Computed values

With HSE, we obtain for a pair made of interstitial F and a substitutional Nb impurity at the Hf site (F_i–Nb_Hf) in baddeleyite-type hafnium(IV) oxide (remark: Nb_Hf–F_i can rearrange into a lower defect; the host may rearrange around F_i(0); F_i can rearrange into a lower defect) a binding energy (positive if they attract) (between neutral defects) of 2.79 eV.
With PBE0, we obtain for C on O's site next to interstitial H in beta-Ga2O3 [C2/m] (remark: C_O–H_i(+5) may not be converged; the host may rearrange around C_O–H_i(+5)) a binding energy (positive if they attract) (C_O(+4) + H_i(+1) → C_O–H_i(+5)) of -1.36 eV.
With r²SCAN, we obtain for a pair made of a substitutional Zn impurity at the Ga site and a substitutional Mn impurity at the Ga site (Zn_Ga–Mn_Ga) in wurtzite gallium mononitride a binding energy (positive if they attract) (Mn_Ga(+2) + Zn_Ga(-1) → Mn_Ga–Zn_Ga(+1)) of 1.06 eV, a binding energy (positive if they attract) (Mn_Ga(+1) + Zn_Ga(-1) → Mn_Ga–Zn_Ga(0)) of 0.63 eV, a binding energy (positive if they attract) (Mn_Ga(0) + Zn_Ga(-1) → Mn_Ga–Zn_Ga(-1)) of 0.19 eV and a binding energy (positive if they attract) (Mn_Ga(-1) + Zn_Ga(-1) → Mn_Ga–Zn_Ga(-2)) of -0.48 eV.
With HSE, we obtain for a pair made of a B vacancy and a substitutional Mg impurity at the B site (V_B–Mg_B) in c-boron nitride (remark: Mg_B–v_B can rearrange into a lower defect) a binding energy (positive if they attract) (Mg_B(-1) + v_B(0) → Mg_B–v_B(-1)) of 0.10 eV, a binding energy (positive if they attract) (Mg_B(-1) + v_B(-1) → Mg_B–v_B(-2)) of -0.22 eV and a binding energy (positive if they attract) (Mg_B(-1) + v_B(-2) → Mg_B–v_B(-3)) of -0.22 eV.
With r²SCAN, we obtain for Ga on In's site next to Ti on In's site in bixbyite In2O3 [Ia-3] a binding energy (positive if they attract) (Ga_In(0) + Ti_In(+1) → Ga_In–Ti_In(+1)) of -0.01 eV.